DFT results

Calculations on NiScPa2S5 (space group Cmc2_1) with DFT (r2SCAN) yield a states at Fermi level with spin-orbit coupling of 0.61 per eV per atom. Calculations on Y2BiSe (space group R-3m) with r2SCAN+rVV10 yield a states at Fermi level with spin-orbit coupling of 0.42 per eV per atom. With DFT (r2SCAN), we obtain for AuSc3N2 (space group P63/mmc) a states at Fermi level with spin-orbit coupling of 0.43 per eV per atom. Calculations on BiSb2Se4 (space group Cmcm) with r2SCAN+rVV10 yield a states at Fermi level with spin-orbit coupling of 0.43 per eV per atom. With DFT (r2SCAN), we obtain for Sr2Cu3AuGa4 (space group P-4m2) a states at Fermi level with spin-orbit coupling of 0.43 per eV per atom. With DFT (r2SCAN), we obtain for La2Au4ZnGe3 (space group P-4m2) a states at Fermi level with spin-orbit coupling of 0.36 per eV per atom. Calculations on Ti2Pt2Cu2ZnAl (space group P-4m2) with DFT (r2SCAN) yield a states at Fermi level with spin-orbit coupling of 0.66 per eV per atom and a cohesive energy with spin-orbit coupling of 4.72 eV/atom. With DFT (r2SCAN), we obtain for Gd2HgC2 (space group C2/c) a states at Fermi level with spin-orbit coupling of 0.20 per eV per atom. With DFT (r2SCAN), we obtain for IrInGe (space group P4/nmm) a states at Fermi level with spin-orbit coupling of 0.44 per eV per atom. Calculations on Li2YSbO (space group P4/mmm) with DFT (r2SCAN) yield a states at Fermi level with spin-orbit coupling of 0.009 per eV per atom. With DFT (r2SCAN), we obtain for B2 NdHg (remark: 4f levels left out) a states at Fermi level with spin-orbit coupling of 1.09 per eV per atom. With DFT (r2SCAN), we obtain for Zr2Co3Ir (space group R-3m) a states at Fermi level with spin-orbit coupling of 0.76 per eV per atom and a cohesive energy with spin-orbit coupling of 5.67 eV/atom. Calculations on V5W4 (space group P-3m1) with DFT (r2SCAN) yield a states at Fermi level with spin-orbit coupling of 1.00 per eV per atom and a cohesive energy with spin-orbit coupling of 6.01 eV/atom. Calculations on CaIr2GaAs (space group P4/nmm) with DFT (r2SCAN) yield a states at Fermi level with spin-orbit coupling of 0.36 per eV per atom. Calculations on Au4In3Sb (space group Pmm2) with DFT (r2SCAN) yield a states at Fermi level with spin-orbit coupling of 0.33 per eV per atom. With DFT (r2SCAN), we obtain for Fe4NiIr7 (space group P-3m1) a states at Fermi level with spin-orbit coupling of 0.92 per eV per atom and a cohesive energy with spin-orbit coupling of 5.71 eV/atom. With r2SCAN+rVV10, we obtain for YSc6Te8 (space group Fm-3m) a states at Fermi level with spin-orbit coupling of 0.54 per eV per atom. Calculations on Mg2Au2Al3 (space group C2/m) with DFT (r2SCAN) yield a states at Fermi level with spin-orbit coupling of 0.29 per eV per atom. Calculations on VW5Al2 (space group P-4m2) with DFT (r2SCAN) yield a states at Fermi level with spin-orbit coupling of 0.33 per eV per atom and a cohesive energy with spin-orbit coupling of 6.35 eV/atom. With r2SCAN+rVV10, we obtain for Y5RhTe4 (space group I4/mmm) a states at Fermi level with spin-orbit coupling of 0.47 per eV per atom. Calculations on La2Pt6Si (space group P-3m1) with DFT (r2SCAN) yield a states at Fermi level with spin-orbit coupling of 0.39 per eV per atom and a cohesive energy with spin-orbit coupling of 5.84 eV/atom. Calculations on Y3SnSe2 (space group C2/c) with r2SCAN+rVV10 yield a states at Fermi level with spin-orbit coupling of 0.27 per eV per atom. Calculations on Cu2MgSbS4 (space group I-42m) with DFT (r2SCAN) yield a states at Fermi level with spin-orbit coupling of 0.43 per eV per atom. With DFT (r2SCAN), we obtain for MnCu6Au5 (space group Immm) a states at Fermi level with spin-orbit coupling of 0.33 per eV per atom. With r2SCAN+rVV10, we obtain for La4IrAsS2 (space group P2/m) a states at Fermi level with spin-orbit coupling of 0.70 per eV per atom. With DFT (r2SCAN), we obtain for Sc6SbP2S3 (space group C2/m) a states at Fermi level with spin-orbit coupling of 0.37 per eV per atom. With DFT (r2SCAN), we obtain for Na2PbInF8 (space group Pmmm) a states at Fermi level with spin-orbit coupling of 0.10 per eV per atom. Calculations on LaAuGa (space group Imm2) with DFT (r2SCAN) yield a states at Fermi level with spin-orbit coupling of 0.42 per eV per atom. Calculations on Sr6Au5 (space group Immm) with DFT (r2SCAN) yield a states at Fermi level with spin-orbit coupling of 0.71 per eV per atom. Calculations on Ba6Au2P (space group Pnnm) with DFT (r2SCAN) yield a states at Fermi level with spin-orbit coupling of 0.86 per eV per atom. Calculations on Sc6Co2Sb (space group Immm) with DFT (r2SCAN) yield a states at Fermi level with spin-orbit coupling of 0.62 per eV per atom. With DFT (r2SCAN), we obtain for Pd6GaSb2 (space group P-62m) a states at Fermi level with spin-orbit coupling of 0.17 per eV per atom.